Ca6AgIn5 (space group P2/m) / r2SCAN / elastic stiffness constant C44 37.1 GPa / elastic stiffness constant C55 8.0 GPa / elastic stiffness constant C66 38.1 GPa / elastic stiffness constant C15 -0.4 GPa / elastic stiffness constant C25 0.0 GPa / elastic stiffness constant C35 0.5 GPa
tau-manganese aluminum, Ga_Al, 1 in 16 / HSE06 / electronic density of states near the Fermi level (within about 0.4 eV) 0.397 states/eV per atom / spin polarization near EF -38.13 % / total spin magnetic moment of the cell 58.53 μB / maximum local spin moment 3.949 μB
PaH2Te (space group Pmmn, orthorhombic) / r2SCAN / imaginary part of the interband dielectric function at 3 eV 16 / imaginary part of the interband dielectric function at 5 eV 12
NaNi2NpO6 (space group R3, rhombohedral) / r2SCAN+U / energy above the hull (EAH) 116 meV atom⁻¹ / crystal density 6.72 g/cm3 / energy of formation including the spin-orbit interaction -2.038 eV atom⁻¹
CsTcF5 (space group Imma, orthorhombic) / r2SCAN / electron density-of-states effective mass 4.4 m0 / effective conduction band density of states (300 K) 2.3e+20 cm⁻³ / energy of the next same-spin conduction band above the lowest conduction band 0.33 eV / hole DOS effective mass 38 m0 / hole effective density of states (Nv) at 300 K 5.9e+21 cm⁻³ / energy offset ΔE to the next same-spin valence band 0.56 eV
TlIrF6 (space group R-3, rhombohedral) / r2SCAN / energy above the hull (EAH) 0.0 meV atom⁻¹ / cohesive energy Ec 3.65 eV atom⁻¹ / crystal density 6.80 g/cm3 / energy of formation including the spin-orbit interaction -1.843 eV atom⁻¹
monoclinic HfO2 (space group P21/c), C on O's site, site 4e at 0.43 0.17 0.66 / r2SCAN with HSE06 band edges / number of unpaired electrons in the -2 charge state 0.00
NiPt2 (space group P-3m1, trigonal) / r2SCAN / number of 3d electrons per nickel atom in filled states 8.6 / centroid of the occupied Ni 3d PDOS (EF = 0) -2.61 eV / number of 5d electrons per platinum atom in filled states 9.0 / centroid of the occupied Pt 5d PDOS (EF = 0) -3.64 eV